Computed values

| Crystal | Symmetry | Theory | Total magnetic moment per atom [μB per atom] |
|---|---|---|---|
| Zn2SnSiSb4 | I-4 | DFT-r2SCAN | 0.00 |
| V₂Sn₃S₆Se₄ | P3m1, trigonal | DFT-HSE06 | 0.13 |